DFT results

FeNiGe2 (Pmn2_1); DFT-PBEsol; unit-cell volume (8 atoms) 102.3 Å³
PtCoPd (P3m1); SevenNet-0 (machine-learned potential); unit cell volume 42.31 Å³; number of formula units Z 1
TiCu4 (I4/m); EAM (force field); unit-cell volume (10 atoms) 129.4 Å³
Cs2Li2Cd2Te3Se (C2); DFT-PBEsol; cell volume 628.0 Å³; number of formula units Z 2; volume per atom 31.40 Å³
Cu7Cd (Fm-3m); r2SCAN-L; unit cell volume 410.7 Å³; number of atoms in the cell 32
Li2LaAlO4 (P3_121); DFT-HSE06; volume of the conventional unit cell (24 atoms) 272.4 Å³
K2PtI6 (P4/mnc); r2SCAN+rVV10; conventional cell volume 666.0 Å³; number of formula units Z 2
RuRhCo (Pmm2); PET-OMat-S (machine-learned potential); volume of the conventional unit cell 77.88 Å³; number of formula units Z 2
ordered Rb2Se0.5Te0.5 (R-3m); DFT-PBEsol; conventional cell volume (hexagonal axes, 18 atoms) 826.9 Å³; volume per atom 45.94 Å³
ZnCd2F2Br4 (Pmmm); PBEsol+U; unit cell volume 506.9 Å³; number of formula units Z 2
WSe3 (P6/mmm); DFT-r2SCAN; conventional cell volume (Z = 3) 386.2 Å³; volume per atom 32.18 Å³
InSb3Se2Te4 (R3m); DFT (LDA); unit cell volume (hexagonal axes, Z = 3) 862.7 Å³; volume per atom 28.76 Å³
Pt2Ni3 (I4/mmm); EAM (force field); conventional cell volume 123.4 Å³; number of atoms in the cell 10
SbGaO3 (Pm-3m); DFT-PBEsol; conventional cell volume (Z = 1) 56.04 Å³
TiMo5 (P2/m); DFT-r2SCAN; conventional cell volume 93.54 Å³; number of atoms in the cell 6
LaFCl2 (P6_3/mmc); HSE06+D3; unit-cell volume 196.3 Å³; number of atoms in the cell 8
BaCa2Y (P4/mmm); DFT-r2SCAN; volume of the unit cell 178.7 Å³; number of atoms in the cell 4; volume per atom 44.67 Å³
Pb3HfSnO7 (I4mm); MACE-MPA-0 (machine-learned potential); volume of the conventional unit cell 368.1 Å³; number of formula units Z 2
Cu2ZnI4 (I-42m); DFT-PBEsol; unit-cell volume (14 atoms) 417.5 Å³
YAuCu4 (F-43m); SevenNet-l3i5 (machine-learned potential); unit cell volume (Z = 4) 362.8 Å³; volume per atom 15.12 Å³
In3P2As (P3m1); DFT-PBEsol; volume of the conventional unit cell 157.8 Å³; number of formula units Z 1
Ag5Sn (R32); DFT-HSE06; unit-cell volume (hexagonal axes, Z = 3) 334.6 Å³; volume per atom 18.59 Å³
Mn4TiTc3O12 (R3c); r2SCAN+U; unit cell volume (hexagonal axes, 120 atoms) 1318 Å³
HfPt2Se2S3Te (Cm); optB88-vdW; volume of the conventional unit cell (18 atoms) 418.0 Å³; volume per atom 23.22 Å³
Hf2MnN (Cmcm); DFT-HSE06; volume of the unit cell (Z = 4) 252.3 Å³; volume per atom 15.77 Å³
B2 CaCd; DFT-PBE; cell volume 56.94 Å³; number of atoms in the cell 2; volume per atom 28.47 Å³
TaNbS8 (P422); DFT-PBE; volume of the conventional unit cell 191.1 Å³; number of formula units Z 1
AgVO(AsO4) (C2/c); r2SCAN+U; unit cell volume 382.4 Å³; number of atoms in the cell 32
La6Co2Ge (Immm); DFT-r2SCAN; unit cell volume (Z = 4) 1004 Å³
Ir2Rh7 (P-31m); PET-OMat-S (machine-learned potential); volume of the conventional unit cell (Z = 1) 127.2 Å³; volume per atom 14.13 Å³
Ge4C (I-4m2); revTPSS; cell volume V (20 atoms) 364.7 Å³
V5W2Mo (I4/mmm); DFT-r2SCAN; cell volume (Z = 2) 226.1 Å³